First-principles data

* NiPaIrO6 (space group No. 102): r²SCAN+U E above hull 97 meV per atom, density 8.77 g/cc, formation energy per atom including spin-orbit coupling -2.131 eV atom⁻¹